{"formula": "cubic MgS(100)/tetragonal AlInAs2(001) [zincblende (100)]", "xc": "r2SCAN+rVV10", "interfacial work of separation [J/m²]": 0.43, "shortest interfacial contact distance [angstrom]": 2.74, "interface dipole Δ [eV]": -0.57}